First-principles data

NaRa2OsO6 [P-3m1]
functional: r2SCAN meta-GGA
remark: the magnetic order is undecided
total magnetic moment: 1.0 μB per formula unit

VAg3 [#194]
functional: DFT (PBEsol)
total magnetic moment: 0.00 μB/formula unit

Rh2Sn6Ge [#59]
functional: DFT (PBEsol)
magnetic moment per formula unit: 0.00 μB

MnRhSi [#189]
functional: DFT (PBE)
total magnetic moment per formula unit: 3.77 μB

WNi6Ag [P4/mmm]
functional: r2SCAN meta-GGA
total spin moment per formula unit: 0.00 μB

Sr3Fe2O5(OH)2·2H2O [#5]
functional: r2SCAN+rVV10
total magnetic moment: 0.00 μB/formula unit

Na2PO3 [#12]
functional: r2SCAN meta-GGA
magnetic moment per formula unit: 0.00 μB

Fe2NiPb [P4/mmm]
functional: MS1
remark: another spin order may be lower
total magnetic moment: 5.39 μB/formula unit

Cs3FeO4 [I222]
functional: r2SCAN+U
remark: the magnetic order is undecided
net magnetic moment: 0.00 μB/formula unit

Mn4ZnSSeTe3 [Cm]
functional: r2SCAN meta-GGA
remark: not the ground state
magnetic moment: 20.0 μB per formula unit

RePt2SSe5 [P3m1]
functional: rVV10+SOC
remark: another spin order may be lower
total magnetic moment: 0.95 μB/formula unit

HgIn3 [#221]
functional: r2SCAN meta-GGA
total spin moment per formula unit: 0.00 μB

Mg9Fe3Al8Si12O48 [P1]
functional: r2SCAN+U
total spin moment: 4.0 μB per formula unit

Mn3Fe4Co [#166]
functional: r2SCAN meta-GGA
magnetic moment per formula unit: 24.21 μB

K4Nb4V2O17 [#8]
functional: r2SCAN meta-GGA
magnetic moment: 0.00 μB/formula unit

Zr2Nb2Rh [#139]
functional: r2SCAN meta-GGA
total spin moment per formula unit: 0.00 μB

BiPtTe [P213]
functional: r2SCAN+rVV10
magnetic moment: 0.00 μB/formula unit

K2CuFeCl6 [P4/m]
functional: r2SCAN+U+rVV10
remark: the magnetic order is undecided
total spin moment: 0.00 μB per formula unit

FePt2Ni [#123]
functional: DFT (PBEsol)
total spin moment: 4.66 μB per formula unit

ScTiIr [Pnma]
functional: r2SCAN meta-GGA
magnetic moment: 0.00 μB per formula unit

ErHgSn [F-43m]
functional: DFT (PBEsol)
remark: another spin order may be lower
magnetic moment: 2.32 μB per formula unit

Mn3AgN [#115]
functional: HSE03
magnetic moment: 0.00 μB per formula unit

BaPtBi [P-6m2]
functional: r2SCAN+rVV10
total spin moment: 0.1 μB/formula unit

MoPt3 [#221]
functional: DFT (PBEsol)
total spin moment: 1.58 μB per formula unit

Gd3In5O12 [#230]
functional: PBEsol+U
magnetic moment: 21.0 μB per formula unit

Na2MnFeF6 [C2/m]
functional: DFT (PBE)
remark: not the ground state
net moment: 9.0 μB/formula unit

U4Al13 [#229]
functional: DFT (PBE)
total magnetic moment: 0.00 μB per formula unit

Rb2MgCdSb2 [#187]
functional: r2SCAN+rVV10
total magnetic moment: 0.00 μB per formula unit

LiAl(TeO3)2 [#14]
functional: r2SCAN meta-GGA
net magnetisation per formula unit: 0.00 Bohr magnetons

(H3O)Br·H2O [#1]
functional: optB86b-vdW
net moment per formula unit: 0.00 μB

RaIr2Si2 [#139]
functional: r2SCAN meta-GGA
magnetic moment: 0.00 μB/formula unit

Sc2RhGa [Fm-3m]
functional: r2SCAN meta-GGA
magnetic moment per formula unit: 0.00 μB